With r²SCAN, we obtain for ordered Sr$_{0.5}$Ca$_{0.5}$Sb$_2$ [P-1, triclinic] (+1% (001) biaxial strain) (remark: doubtful) a N(E) within ~0.4 eV of E$_F$ of 0.250 states/eV per atom.

Calculations on BMn$_3$O$_5$ [Pbam, orthorhombic] with r2SCAN+U yield a net magnetization of 0.00 Bohr magnetons per atom.

Calculations on Nb migration by the vacancy mechanism in Al [Fm-3m] (fcc, on Al's site, paired with a vacancy of Al) with r²SCAN yield an energy barrier for three-dimensional migration of 2.08 eV, a maximum E$_{saddle}$ among steps that move the dopant of 2.08 eV, an activation energy for diffusion (E$_a$) of 2.72 eV, an energy required to form a vacancy of 0.79 eV and an impurity-vacancy binding energy (positive for attraction) of 0.15 eV.

Calculations on BKMgO$_3$ [P2$_1$3, cubic] with r²SCAN yield a maximum longitudinal piezoelectric stress coefficient of 0.10 C/m2, a longitudinal piezoelectric d constant maximised over direction of 1.7 pC/N, a highest piezoelectric d constant for shear deformation of 3.0 pC/N, a magnitude of the hydrostatic piezoelectric strain constant of 0.0 pC/N, a highest longitudinal piezoelectric coefficient g of 32.9 mV m/N and a max. coupling kt² of 0.2 %.

With r²SCAN, we obtain for CoHf$_2$P [P2$_1$/m, monoclinic] a stiffness matrix element C$_{11}$ of 325 GPa, a stiffness matrix element C$_{12}$ of 127 GPa, a stiffness matrix element C$_{13}$ of 99.3 GPa, a stiffness matrix element C$_{22}$ of 260 GPa, a stiffness matrix element C$_{23}$ of 136 GPa and a stiffness matrix element C$_{33}$ of 260 GPa.

With r²SCAN, we obtain for ordered La$_3$Mg$_{0.5}$Zn$_{1.5}$ [P2$_1$/m, monoclinic] a ρλ product along the least favorable axis of 39.0 ×10⁻¹⁶ Ω m².

With r²SCAN, we obtain for BaCrS$_2$ [P4/nmm, tetragonal] a mean force-constant self-term for Ba of 53 N/m, a mean force-constant self-term for Cr of 131 N/m and a mean force-constant self-term for S of 95 N/m.

Calculations on SiGe(110) (F-43m) on a ZnGeP$_2$(110) (I-42d) substrate with r2SCAN+rVV10 yield an interface separation energy of 2.55 J/m^2, a closest atomic contact across the interface of 2.25 Å and an interface dipole Δ of 0.08 eV.